First-principles data

Q: What does r²SCAN+rVV10 give for the W(110)/1L MoSi2N4 junction?
A: The Wad (unrelaxed) is 0.430 J m⁻², the interlayer distance is 3.42 Å, the contact work function is 4.90 eV and the vacuum level shift on adding the 2D layer is -0.946 eV.

Q: What does GGA-PBEsol give for LuMoO4F in P-1?
A: The low-frequency dielectric constant is 8.1.

Q: What does r²SCAN+rVV10 give for La6Si2Te3S in C2/m?
A: The bandgap calculated with spin–orbit coupling (SOC) is 0.00 eV.

Task: estimate the r²SCAN result for Gd3InO6 in Cmc21.
Answer: Gd 5d electron count per atom (filled states) 1.2, Gd 5d-band center vs. VBM (occupied states) -2.23 eV, Gd 4f electron count per atom (filled states) 7.1, Gd 4f-band center vs. VBM (occupied states) -2.06 eV, In 5s electron count per atom (filled states) 0.6 and In 5s-band center vs. VBM (occupied states) -4.70 eV

Task: estimate the r²SCAN+U result for the (001) surface of HoFeO3 in Pnma (ending in O over 2 O and Ho, from the bulk band edges) (remark: 4f levels left out).
Answer: surface EA 2.79 eV

Task: estimate the r²SCAN0 result for spinel zinc gallium oxide (remark: the highest of several).
Answer: LO phonon frequency at Γ 705 cm-1

Task: estimate the r²SCAN+U result for blödite-type Na2Mn(SO4)2·4H2O.
Answer: average self-force constant of Na 47 N/m, average self-force constant of Mn 152 N/m, average self-force constant of H 261 N/m, average self-force constant of S 1234 N/m and average self-force constant of O 421 N/m

Task: estimate the HSE06 with spin-orbit coupling where it matters, averaged at 300 K, over all directions result for BeGeAsP in Cc.
Answer: avg. mh* at the HSE06 level 0.34 m0

Task: estimate the r²SCAN result for V2Pd3Pt4 in C2/m.
Answer: V 3d electron count per atom (filled states) 3.7, occupied V 3d band center relative to the Fermi level -2.05 eV, Pd 4d electron count per atom (filled states) 9.2, occupied Pd 4d band center relative to the Fermi level -3.19 eV, Pt 5d electron count per atom (filled states) 8.9 and occupied Pt 5d band center relative to the Fermi level -3.60 eV

Task: estimate the r²SCAN result for Sc2AgAl9 in P4/mmm.
Answer: average net Bader charge per Sc atom 1.26 e, average net Bader charge per Ag atom -1.02 e and average net Bader charge per Al atom -0.17 e

Task: estimate the GGA-PBEsol result for Ta2NbB4 in Immm.
Answer: volume 10.2 Å³ per atom

Task: estimate the r²SCAN result for Pd7Pt4Cu in P-3m1.
Answer: distance between the nearest palladium and copper atoms 2.60 Å, shortest Pd–Pd distance 2.75 Å and shortest Pt–Pt distance 2.75 Å

Q: What does r²SCAN+U give for nickel(II) molybdate (NiMoO4) in P21/c?
A: The stiffness matrix element C46 is -0.9 GPa.

Task: estimate the rSCAN result for Cs4RuO4 in C2/m.
Answer: largest single-site spin moment (m_max) 1.377 Bohr magnetons

Task: estimate the r²SCAN+rVV10 result for Li3PuCl7 in Cm.
Answer: hole effective mass at 18° from the c* axis 0.85 m0, mh* along b 2.7 m0 and hole effective mass mh* at 18° from [100] 6.9 m0

Q: What does r²SCAN+rVV10 give for P-62m Pd2Si(11-21) on Pm-3m ScPt3(111)?
A: The work per unit area to separate the interface into two free surfaces is 3.57 J m⁻², the minimum atom–atom distance between film and substrate is 2.31 Å and the contact potential difference Φ(Pd2Si) − Φ(ScPt3) is 0.127 eV.

Q: What does r²SCAN give for GdBiO4 in P21/c?
A: The bulk modulus B0 is 129 GPa.

Task: estimate the r²SCAN+rVV10 result for P63/mmc Zr(0001) on P21/c La2Si2O7(011).
Answer: minimum atom–atom distance between film and substrate 2.13 Å and interface dipole 3.67 eV

Task: estimate the r²SCAN with HSE06 band edges result for the point defect C_As in ordered AlAs0.5P0.5 in P-4m2.
Answer: charge-state transition level (0/1−) referenced to the VBM 0.07 eV and charge-state transition level (0/1−) under the CBM 1.85 eV

Task: estimate the r²SCAN+rVV10 shifted to the HSE06 gap result for SrGa2Te2Se2 in Cccm.
Answer: calculated optical absorption onset relative to Eg 0.90 eV, direct-transition absorption onset at α = 10 × 10⁴ cm⁻¹ 2.79 eV, α_direct at λ = 589 nm 0.017 per μm and theoretical maximum power conversion efficiency of a 0.5 μm thick solar cell from direct absorption 6.4 %

Task: estimate the r²SCAN result for La3Ni2P2N3 in I4/mmm.
Answer: Drude plasma energy ħΩ_p 3.09 eV, RMS Fermi velocity 3.94 ×10⁵ m/s, bulk resistivity × electron mean free path 22.0 ×10⁻¹⁶ Ω m², ωp,min 1.19 eV, max. plasma freq. 3.69 eV and ρλ product along the best axis 15.7 ×10⁻¹⁶ Ω m²

Q: What does r²SCAN give for Hf3Ta3FeGa2 in P-62m?
A: The absolute value of the nuclear quadrupole coupling constant of tantalum is 766 MHz, the highest ν_NQR(Ta) is 154 MHz, the principal component of the electric field gradient at the iron site is 8.71 ×10²¹ V/m², the electric field gradient asymmetry η at the iron nucleus is 0.00, the principal component of the electric field gradient at the gallium site is 9.17 ×10²¹ V/m² and the electric field gradient asymmetry η at the gallium nucleus is 0.01.

Task: estimate the r²SCAN+rVV10 shifted to the HSE06 gap result for Cs6MoP4 in P63mc.
Answer: calculated optical absorption onset relative to Eg 0.54 eV, direct-transition absorption onset at α = 10 × 10⁴ cm⁻¹ 1.88 eV, α_direct at λ = 589 nm 19 per μm and theoretical maximum power conversion efficiency of a 0.5 μm thick solar cell from direct absorption 18.8 %

Q: What does r²SCAN+rVV10 give for Cs2LiInCl6 in R-3m?
A: The ΔE_hull is 0.0 meV atom⁻¹, the cohesive energy per atom is 3.41 eV per atom and the crystal density is 3.65 g/cm^3.